DFT results

compound & symmetry & case & theory & remark & result \\
\hline
Cs$_2$Co$_2$Si$_2$O$_7$ & Pnn2, orthorhombic & - & PBE+U & - & largest atomic spin magnetic moment 2.660 Bohr magnetons \\
amorphous HfO$_2$–Pb$_3$Zr interface & - & - & r2SCAN meta-GGA & a learned potential made the glass; this method failed a lab check: effective work function on HfO₂ & EWF 3.844 eV \\
TiCrIr2 & I4/mmm & - & DFT (PBEsol) & - & K$_0$ 259 GPa \\
Ca2Ti2O5Br2 & I4/mmm & - & r²SCAN+rVV10 & - & in-plane (ab) hole effective mass 1.1 m₀ \\
FePtNi & I4mm, tetragonal & - & r2SCAN meta-GGA & - & net magnetization 1.40 μB/atom \\
PrAlO$_3$ (01$\bar{1}$2)/ZnO (11$\bar{2}$0) interface & - & - & r²SCAN+rVV10 & - & shortest distance across the interface 1.88 Å \\
YMgGa$_6$ & P4/mmm, tetragonal & - & r2SCAN meta-GGA & - & shear elastic modulus 21.1 GPa; elastic modulus (E) 57.2 GPa; Poisson ratio 0.36; ρ$_{calc}$ 6.00 g/cm³; bulk modulus of elasticity 67.3 GPa; universal anisotropy index A^U 0.08 \\
NaCl-type SrSe & - & - & DFT-LDA & - & Voigt–Reuss–Hill shear modulus 31.43 GPa; aggregate Young's modulus Y (VRH) 77.98 GPa; elastic modulus C$_{11}$ 119.9 GPa; elastic modulus C$_{12}$ 15.16 GPa; elastic modulus C$_{44}$ 22.05 GPa; polycrystalline Poisson's ratio ν (Hill average) 0.240 \\
Zr$_3$Cu$_4$Ge$_4$ & Immm, orthorhombic & - & r2SCAN meta-GGA & - & ρ$_{calc}$ 7.86 g/cm³; decomposition energy ΔE$_d$ (compound minus competing phases) 16 meV atom⁻¹; E$_{coh}$ per atom 4.90 eV/atom; DOS at E$_F$ 0.44 per eV per atom \\
Mg$_5$Zn & P$\bar{6}$m2, hexagonal & (11$\bar{2}$0) surface plane, thickness t = 7.8 Å & r2SCAN meta-GGA & - & density of electronic states g(E) within roughly 0.2 eV on either side of the Fermi level 0.451 states/eV per atom \\
PdPbF$_6$ & R$\bar{3}$, rhombohedral & +2% (0001) biaxial strain & DFT (PBEsol) & - & min. optical phonon freq. at Γ (imag. as negative) 81.15 1/cm; average ε$_∞$ 3.971; n$_{avg}$ (long-wavelength limit, mean over directions) 1.993 \\
Nd2Co2Al & Immm & at 5 GPa & PBEsol+DMFT & - & maximum dynamically screened moment of a d shell in the paramagnetic state 0.148 Bohr magnetons; largest instantaneous d-shell magnetic moment 1.413 Bohr magnetons; quasiparticle mass enhancement 1/Z 1.246 \\